First-principles data

| crystal | symmetry | method | result | experiment |
|---|---|---|---|---|
| Hf7Co2Bi2 | Imm2, no. 44 | r²SCAN | energy above hull (E_hull) 71 meV per atom; atomisation energy per atom 5.55 eV per atom; DOS at the Fermi level 0.74 per eV per atom; bare Sommerfeld coefficient 19.2 mJ/(mol K²); D_calc 12.87 g/cm³; ΔEf with SOC -0.220 eV per atom | - |
| Ca3Au3Al8 | C2/m | r²SCAN | energy above hull (E_hull) 49 meV per atom; atomisation energy per atom 3.75 eV per atom; DOS at the Fermi level 0.27 per eV per atom; bare Sommerfeld coefficient 9.1 mJ/(mol K²); D_calc 5.66 g/cm³; ΔEf with SOC -0.534 eV per atom | - |
| Cu15AuZn4 | P4/mmm | r²SCAN | energy above hull (E_hull) 5 meV per atom; atomisation energy per atom 3.45 eV per atom; DOS at the Fermi level 0.26 per eV per atom; bare Sommerfeld coefficient 12.4 mJ/(mol K²); D_calc 9.65 g/cm³; ΔEf with SOC -0.067 eV per atom | - |
| BaPd2Si | Pmmn, no. 59 | r²SCAN | energy above hull (E_hull) 8 meV per atom; atomisation energy per atom 4.47 eV per atom; DOS at the Fermi level 0.37 per eV per atom; bare Sommerfeld coefficient 3.44 mJ/(mol K²); D_calc 6.86 g/cm³ | - |
| V3AlC2 | P63/mmc, no. 194 | r²SCAN | energy above hull (E_hull) 4 meV per atom; atomisation energy per atom 6.08 eV per atom; DOS at the Fermi level 0.49 per eV per atom; bare Sommerfeld coefficient 6.96 mJ/(mol K²); D_calc 5.19 g/cm³ | - |
| Sc5Pd2Ga5 | Immm | r²SCAN | energy above hull (E_hull) 38 meV per atom; atomisation energy per atom 4.29 eV per atom; DOS at the Fermi level 0.66 per eV per atom; bare Sommerfeld coefficient 18.7 mJ/(mol K²); D_calc 5.93 g/cm³ | - |
| PdTeSe4 | C2/m, no. 12 | r²SCAN+rVV10 | energy above hull (E_hull) 57 meV per atom; atomisation energy per atom 3.07 eV per atom; DOS at the Fermi level 0.10 per eV per atom; bare Sommerfeld coefficient 1.38 mJ/(mol K²); D_calc 6.11 g/cm³; ΔEf with SOC -0.111 eV per atom | - |
| CrB-type strontium monosilicide (SrSi) | Cmcm, no. 63 | r²SCAN | energy above hull (E_hull) 0.0 meV per atom; atomisation energy per atom 3.78 eV per atom; DOS at the Fermi level 0.28 per eV per atom; bare Sommerfeld coefficient 1.32 mJ/(mol K²); D_calc 3.47 g/cm³ | density 3.47 g/cm³ (CrB type (CaSi isotype), single crystal, X-ray density) |
| Sr2Pb2Cu2RuO8Cl | P4/mmm, no. 123 | r²SCAN | energy above hull (E_hull) 20 meV per atom; atomisation energy per atom 4.60 eV per atom; DOS at the Fermi level 0.016 per eV per atom; bare Sommerfeld coefficient 0.6 mJ/(mol K²); D_calc 7.08 g/cm³; ΔEf with SOC -1.606 eV per atom | - |
| MgZrCu | I4mm | r²SCAN | energy above hull (E_hull) 97 meV per atom; atomisation energy per atom 3.80 eV per atom; DOS at the Fermi level 0.71 per eV per atom; bare Sommerfeld coefficient 5.04 mJ/(mol K²); D_calc 5.35 g/cm³ | - |
| ZrIn2 | Cmmm | r²SCAN | energy above hull (E_hull) 0.0 meV per atom; atomisation energy per atom 3.90 eV per atom; DOS at the Fermi level 0.35 per eV per atom; bare Sommerfeld coefficient 2.52 mJ/(mol K²); D_calc 8.01 g/cm³ | - |
| YbPdCu4 | F-43m | r²SCAN | energy above hull (E_hull) 14 meV per atom; atomisation energy per atom 3.91 eV per atom; DOS at the Fermi level 0.46 per eV per atom; bare Sommerfeld coefficient 6.48 mJ/(mol K²); D_calc 10.38 g/cm³; ΔEf with SOC -0.313 eV per atom | Sommerfeld coefficient 199.8 mJ/(mol K²) (heavy-fermion low-temperature C/T) |
| W3GaAl3Ge2 | C2, no. 5 | r²SCAN | energy above hull (E_hull) 42 meV per atom; atomisation energy per atom 5.10 eV per atom; DOS at the Fermi level 0.26 per eV per atom; bare Sommerfeld coefficient 5.49 mJ/(mol K²); D_calc 10.45 g/cm³; ΔEf with SOC -0.052 eV per atom | - |
| TaAu5 | C2/m, no. 12 | r²SCAN | energy above hull (E_hull) 64 meV per atom; atomisation energy per atom 4.17 eV per atom; DOS at the Fermi level 0.42 per eV per atom; bare Sommerfeld coefficient 5.88 mJ/(mol K²); D_calc 18.29 g/cm³; ΔEf with SOC 0.000 eV per atom | - |
| Cu2CoGa | P4/mmm, no. 123 | r²SCAN | energy above hull (E_hull) 53 meV per atom; atomisation energy per atom 3.89 eV per atom; DOS at the Fermi level 0.23 per eV per atom; bare Sommerfeld coefficient 2.20 mJ/(mol K²); D_calc 8.83 g/cm³ | - |
| Sr3Ga4Ge2 | C2/m, no. 12 | r²SCAN | energy above hull (E_hull) 1 meV per atom; atomisation energy per atom 3.36 eV per atom; DOS at the Fermi level 0.28 per eV per atom; bare Sommerfeld coefficient 5.94 mJ/(mol K²); D_calc 5.06 g/cm³ | - |
| Y3Ag4Zn2 | Amm2, no. 38 | r²SCAN | energy above hull (E_hull) 52 meV per atom; atomisation energy per atom 3.28 eV per atom; DOS at the Fermi level 0.68 per eV per atom; bare Sommerfeld coefficient 14.31 mJ/(mol K²); D_calc 7.22 g/cm³ | - |
| YTi2Pd8 | C2/m, no. 12 | r²SCAN | energy above hull (E_hull) 76 meV per atom; atomisation energy per atom 4.87 eV per atom; DOS at the Fermi level 0.56 per eV per atom; bare Sommerfeld coefficient 14.4 mJ/(mol K²); D_calc 9.79 g/cm³ | - |
| Ba2UBe2As4 | C2/m, no. 12 | r²SCAN | energy above hull (E_hull) 14 meV per atom; atomisation energy per atom 4.17 eV per atom; DOS at the Fermi level 0.27 per eV per atom; bare Sommerfeld coefficient 5.67 mJ/(mol K²); D_calc 6.20 g/cm³; ΔEf with SOC -0.992 eV per atom | - |
| Y2RuPd3Si4 | P-4m2 | r²SCAN | energy above hull (E_hull) 5 meV per atom; atomisation energy per atom 5.52 eV per atom; DOS at the Fermi level 0.37 per eV per atom; bare Sommerfeld coefficient 8.8 mJ/(mol K²); D_calc 7.06 g/cm³ | - |
| V2CAs | P63/mmc | r²SCAN | energy above hull (E_hull) 12 meV per atom; atomisation energy per atom 5.58 eV per atom; DOS at the Fermi level 0.59 per eV per atom; bare Sommerfeld coefficient 5.52 mJ/(mol K²); D_calc 6.66 g/cm³ | Sommerfeld coefficient 11.68 mJ/(mol K²) (MAX phase, low-temperature heat capacity), density 6.63 g/cm³ (theoretical density from lattice parameters) |
| Ni2Pt3Cu3 | Immm | r²SCAN | energy above hull (E_hull) 42 meV per atom; atomisation energy per atom 4.86 eV per atom; DOS at the Fermi level 0.71 per eV per atom; bare Sommerfeld coefficient 13.44 mJ/(mol K²); D_calc 14.47 g/cm³; ΔEf with SOC -0.098 eV per atom | - |
| TlNiUS3 | Cmcm, no. 63 | r²SCAN | energy above hull (E_hull) 0.0 meV per atom; atomisation energy per atom 4.68 eV per atom; DOS at the Fermi level 0.27 per eV per atom; bare Sommerfeld coefficient 3.78 mJ/(mol K²); D_calc 7.10 g/cm³; ΔEf with SOC -1.149 eV per atom | - |
| Sr3ZnRhO6 | R-3c, no. 167 | r²SCAN | energy above hull (E_hull) 0.0 meV per atom; atomisation energy per atom 4.94 eV per atom; DOS at the Fermi level 0.42 per eV per atom; bare Sommerfeld coefficient 10.9 mJ/(mol K²); D_calc 5.93 g/cm³ | - |
| La6N3SeS2 | C2/m, no. 12 | r²SCAN | energy above hull (E_hull) 17 meV per atom; atomisation energy per atom 5.82 eV per atom; DOS at the Fermi level 0.41 per eV per atom; bare Sommerfeld coefficient 11.6 mJ/(mol K²); D_calc 6.33 g/cm³ | - |
| ZnMn4O8 | R-3m, no. 166 | r²SCAN | energy above hull (E_hull) 101 meV per atom; atomisation energy per atom 4.75 eV per atom; DOS at the Fermi level 0.17 per eV per atom; bare Sommerfeld coefficient 5.1 mJ/(mol K²); D_calc 4.77 g/cm³ | - |
| La2B3Cl | P-6m2, no. 187 | r²SCAN | energy above hull (E_hull) 0.0 meV per atom; atomisation energy per atom 5.68 eV per atom; DOS at the Fermi level 0.42 per eV per atom; bare Sommerfeld coefficient 5.94 mJ/(mol K²); D_calc 5.27 g/cm³ | - |
| Ni6GaAl2 | P-3m1, no. 164 | r²SCAN | energy above hull (E_hull) 80 meV per atom; atomisation energy per atom 4.60 eV per atom; DOS at the Fermi level 0.63 per eV per atom; bare Sommerfeld coefficient 13.32 mJ/(mol K²); D_calc 7.78 g/cm³ | - |
| La4Ag | I4/mmm, no. 139 | r²SCAN | energy above hull (E_hull) 0.0 meV per atom; atomisation energy per atom 3.85 eV per atom; DOS at the Fermi level 0.85 per eV per atom; bare Sommerfeld coefficient 10.00 mJ/(mol K²); D_calc 6.42 g/cm³ | - |
| Mg3Bi2 | R-3c | r²SCAN+rVV10 | energy above hull (E_hull) 38 meV per atom; atomisation energy per atom 2.38 eV per atom; DOS at the Fermi level 0.016 per eV per atom; bare Sommerfeld coefficient 0.20 mJ/(mol K²); D_calc 5.72 g/cm³; ΔEf with SOC -0.248 eV per atom | Mg3Bi2 (P-3m1): formation enthalpy -30.3 kcal/mol (298 K); Mg3Bi2 (hexagonal, P-3m1): density 5.94 g/cm³ |
| La3Pt4Al2 | C2/m, no. 12 | r²SCAN | energy above hull (E_hull) 50 meV per atom; atomisation energy per atom 5.82 eV per atom; DOS at the Fermi level 0.74 per eV per atom; bare Sommerfeld coefficient 15.66 mJ/(mol K²); D_calc 10.34 g/cm³; ΔEf with SOC -1.160 eV per atom | - |
| CaCrFeC2 | I-4m2, no. 119 | r²SCAN | energy above hull (E_hull) 130 meV per atom; atomisation energy per atom 5.10 eV per atom; DOS at the Fermi level 0.40 per eV per atom; bare Sommerfeld coefficient 4.65 mJ/(mol K²); D_calc 4.57 g/cm³ | - |